First-principles data

Calculations on CsAlSeS (No. 40) (+1% uniaxial strain along [001], other dimensions held) with MACE-MPA-0 (machine-learned potential) yield an elastic strain energy of 0.142 meV atom⁻¹ and a σ<sub>uniaxial</sub> (tensile > 0) of 0.126 GPa.
Calculations on intermetallic RuAg<sub>2</sub>Cu<sub>3</sub> (No. 156) (+2.4% biaxial strain in the (0001) plane, other dimensions held) with MACE-MPA-0 (machine-learned potential) yield an elastic strain energy of 15.09 meV atom⁻¹ and an average in-plane stress (σ<sub>xx</sub> + σ<sub>yy</sub>)/2 (tensile > 0) of 6.439 GPa.
Calculations on intermetallic Cu<sub>3</sub>Sn (No. 194) (+1.5% shear strain between [1-100] and [11-20]) with r²SCAN yield an elastic strain energy of 0.149 meV atom⁻¹ and a τ of 0.280 GPa.
Calculations on beta-MoSi2 (P6222) (-1.2% biaxial strain in the (10-10) plane) with PET-OMat-S+D3(BJ) (machine-learned potential) yield an elastic strain energy of 5.986 meV atom⁻¹ and an average in-plane stress (σ<sub>xx</sub> + σ<sub>yy</sub>)/2 (tensile > 0) of -6.298 GPa.
With PET-MAD-S 1.6 (machine-learned potential), we obtain for tetragonal Cs₂PoBrCl₅ (I4mm, no. 107) ((100) plane strained biaxially by +1%) an elastic strain energy of 0.467 meV atom⁻¹ and an average in-plane stress (σ<sub>xx</sub> + σ<sub>yy</sub>)/2 (tensile > 0) of 0.224 GPa.
Calculations on intermetallic FeCo<sub>2</sub>Ni (No. 119) (+1.6% biaxial strain in the (001) plane, other dimensions held) with MEAM (force field) yield an elastic strain energy of 7.888 meV atom⁻¹ and an average in-plane stress (σ<sub>xx</sub> + σ<sub>yy</sub>)/2 (tensile > 0) of 6.703 GPa.
With PET-OMat-S+D3(BJ) (machine-learned potential), we obtain for the zirconium sulfide ZrS<sub>2</sub> (No. 186) (+3% uniaxial strain along [11-20], other dimensions held) an elastic strain energy of 7.872 meV atom⁻¹ and a σ<sub>uniaxial</sub> (tensile > 0) of 3.686 GPa.
Calculations on intermetallic PuAl<sub>3</sub> (No. 166) (+3.6% uniaxial strain along [11-20], other dimensions held) with MACE-MPA-0 (machine-learned potential) (remark: not the ground state) yield an elastic strain energy of 8.491 meV atom⁻¹ and a σ<sub>uniaxial</sub> (tensile > 0) of 3.675 GPa.